BaCoIrO6 (space group P312) was studied in r2SCAN+U, where its density of states effective mass for electrons equals 3.6 mₑ, its CB effective density of states at 300 K equals 1.7e+20 cm⁻³, its energy of the next same-spin conduction band above the lowest conduction band equals 0.05 eV, its valence-band hole effective mass equals 12 mₑ, its m_h* (DOS) equals 18 mₑ and its effective density of states in the valence band at 300 K equals 1.9e+21 cm⁻³. Rb5BrCl4 (space group C2/m) was studied in r2SCAN+rVV10, where its density of states effective mass for electrons equals 0.42 mₑ, its CB effective density of states at 300 K equals 6.8e+18 cm⁻³, its gap to the next-higher conduction band equals 1.54 eV, its valence-band hole effective mass equals 5.0 mₑ, its m_h* (DOS) equals 6.6 mₑ and its effective density of states in the valence band at 300 K equals 4.3e+20 cm⁻³. Within r²SCAN, AgSc(SO4)2 (space group C2/m) is found to have a density of states effective mass for electrons of 4.0 mₑ, a CB effective density of states at 300 K of 2e+20 cm⁻³, a gap to the next-higher conduction band of 0.21 eV, a valence-band hole effective mass of 5.6 mₑ, a m_h* (DOS) of 9.7 mₑ and an effective density of states in the valence band at 300 K of 7.6e+20 cm⁻³. 2H-VS2 was studied in r2SCAN+rVV10, where its density of states effective mass for electrons equals 8.2 mₑ, its CB effective density of states at 300 K equals 5.9e+20 cm⁻³, its energy of the next same-spin conduction band above the lowest conduction band equals 0.00 eV, its valence-band hole effective mass equals 1.1 mₑ, its m_h* (DOS) equals 3.5 mₑ and its effective density of states in the valence band at 300 K equals 1.6e+20 cm⁻³. Ag3MnF6 (space group P21/c) was studied in r2SCAN+U, where its density of states effective mass for electrons equals 3.5 mₑ, its CB effective density of states at 300 K equals 1.7e+20 cm⁻³, its energy of the next same-spin conduction band above the lowest conduction band equals 0.05 eV, its energy offset to the CBM of the other spin channel equals 0.23 eV, its valence-band hole effective mass equals 2.1 mₑ and its m_h* (DOS) equals 1.4 mₑ. Within r2SCAN+U, Fe4OF6 (space group C2/c) is found to have a density of states effective mass for electrons of 0.57 mₑ, a CB effective density of states at 300 K of 1.1e+19 cm⁻³, an energy of the next same-spin conduction band above the lowest conduction band of 0.86 eV, a m_h* (DOS) of 42 mₑ, an effective density of states in the valence band at 300 K of 6.8e+21 cm⁻³ and a separation of the two highest valence bands in the VBM spin channel of 0.00 eV. CaMn2(P2O7)2 (space group P1) was studied in r2SCAN+U, where its density of states effective mass for electrons equals 3.8 mₑ, its CB effective density of states at 300 K equals 1.8e+20 cm⁻³, its energy of the next same-spin conduction band above the lowest conduction band equals 0.27 eV, its energy offset to the CBM of the other spin channel equals 2.33 eV, its valence-band hole effective mass equals 5.0 mₑ and its m_h* (DOS) equals 3.6 mₑ. Within r2SCAN+rVV10, C6H3ONCl4 (space group P-1) is found to have a density of states effective mass for electrons of 4.5 mₑ, a CB effective density of states at 300 K of 2.4e+20 cm⁻³, a gap to the next-higher conduction band of 0.20 eV, a valence-band hole effective mass of 5.2 mₑ, a m_h* (DOS) of 6.0 mₑ and an effective density of states in the valence band at 300 K of 3.7e+20 cm⁻³. Sr3Cr2O8 (space group C2) was studied in r2SCAN+U, where its density of states effective mass for electrons equals 9.1 mₑ, its CB effective density of states at 300 K equals 6.9e+20 cm⁻³, its energy of the next same-spin conduction band above the lowest conduction band equals 0.00 eV, its energy offset to the CBM of the other spin channel equals 0.88 eV, its valence-band hole effective mass equals 5.0 mₑ and its m_h* (DOS) equals 4.7 mₑ. Tl3InF6 (space group Fm-3m) was studied in r²SCAN, where its density of states effective mass for electrons equals 2.3 mₑ, its CB effective density of states at 300 K equals 8.7e+19 cm⁻³, its gap to the next-higher conduction band equals 0.82 eV, its valence-band hole effective mass equals 1.8 mₑ, its m_h* (DOS) equals 6.4 mₑ and its effective density of states in the valence band at 300 K equals 4e+20 cm⁻³. C4H3FN2O2 (space group P2_1/c) was studied in r2SCAN+rVV10, where its density of states effective mass for electrons equals 5.9 mₑ, its CB effective density of states at 300 K equals 3.6e+20 cm⁻³, its gap to the next-higher conduction band equals 0.00 eV, its valence-band hole effective mass equals 13 mₑ, its m_h* (DOS) equals 15 mₑ and its effective density of states in the valence band at 300 K equals 1.4e+21 cm⁻³. FrSnS3 (space group P-1) was studied in r2SCAN+rVV10, where its density of states effective mass for electrons equals 1.2 mₑ, its CB effective density of states at 300 K equals 3.5e+19 cm⁻³, its gap to the next-higher conduction band equals 0.49 eV, its valence-band hole effective mass equals 5.0 mₑ, its m_h* (DOS) equals 7.7 mₑ and its effective density of states in the valence band at 300 K equals 5.4e+20 cm⁻³. Within r²SCAN, olivine-type LiLuSiO4 is found to have a density of states effective mass for electrons of 0.52 mₑ, a CB effective density of states at 300 K of 9.4e+18 cm⁻³, a gap to the next-higher conduction band of 0.92 eV, a valence-band hole effective mass of 2.9 mₑ, a m_h* (DOS) of 3.5 mₑ and an effective density of states in the valence band at 300 K of 1.6e+20 cm⁻³. TlNpO3(TeO3) (space group P1) was studied in r²SCAN, where its density of states effective mass for electrons equals 45 mₑ, its CB effective density of states at 300 K equals 7.5e+21 cm⁻³, its gap to the next-higher conduction band equals 0.50 eV, its valence-band hole effective mass equals 2.3 mₑ, its m_h* (DOS) equals 5.2 mₑ and its effective density of states in the valence band at 300 K equals 2.9e+20 cm⁻³. CuPd3F9 (space group Cc) was studied in r²SCAN, where its density of states effective mass for electrons equals 16 mₑ, its CB effective density of states at 300 K equals 1.6e+21 cm⁻³, its energy of the next same-spin conduction band above the lowest conduction band equals 0.00 eV, its valence-band hole effective mass equals 29 mₑ, its m_h* (DOS) equals 16 mₑ and its effective density of states in the valence band at 300 K equals 1.6e+21 cm⁻³. Within r2SCAN+U, Cs2Li3FeO4 (space group Ibam) is found to have a density of states effective mass for electrons of 19 mₑ, a CB effective density of states at 300 K of 2.1e+21 cm⁻³, an energy of the next same-spin conduction band above the lowest conduction band of 0.00 eV, a valence-band hole effective mass of 27 mₑ, a m_h* (DOS) of 14 mₑ and an effective density of states in the valence band at 300 K of 1.3e+21 cm⁻³.